Calculated properties

At the HSE level, Al substituting for In in amorphous indium-gallium-zinc-oxygen (14.3 at.% In, 14.3 at.% Ga, 14.3 at.% Zn and 57.1 at.% O) (remark: this method missed its lab check; a learned potential made the glass; only 2 of 6 sites gave a value) shows a site-to-site standard deviation of the vertical transition level (+1 → 0) relative to the valence band maximum of 0.37 eV.

At the HSE level, holes trapped by the film itself in amorphous ZrSiO4 (remark: this method missed its lab check; a learned potential made the glass) shows a site-to-site standard deviation of the vertical transition level (+1 → 0) relative to the valence band maximum of 0.25 eV.

At the HSE level, antisite Al on the Hf site in amorphous aluminum-hafnium-oxygen (25 at.% Al, 12.5 at.% Hf and 62.5 at.% O) (remark: this method missed its lab check; a learned potential made the glass; only 3 of 6 sites gave a value) shows a site-to-site standard deviation of the vertical transition level (0 → -1) relative to the valence band maximum of 0.13 eV.

At the HSE level, Hf substituting for Si in amorphous silicon-nitrogen-oxygen (40 at.% Si, 40 at.% N and 20 at.% O) (remark: this method missed its lab check in oxides; a learned potential made the glass) shows a site-to-site standard deviation of the vertical transition level (-1 → 0) relative to the valence band maximum of 1.06 eV.

According to HSE, C substituting for Si in amorphous Si3N4 (remark: this method missed its lab check in oxides; a learned potential made the glass) has a site-to-site standard deviation of the vertical transition level (-1 → 0) relative to the valence band maximum of 0.34 eV.